First-principles data

## Ti3Se2S2 (space group C2/m)
r2SCAN results
B<sub>0</sub>: 68 GPa

## YCoC2 (space group Cc)
r2SCAN results
B<sub>0</sub>: 183 GPa

## C16H24CoKO10 (space group R3)
r2SCAN+rVV10 results
B<sub>0</sub>: 12 GPa

## WMn2P12 (space group C2/c)
r2SCAN results
B<sub>0</sub>: 155 GPa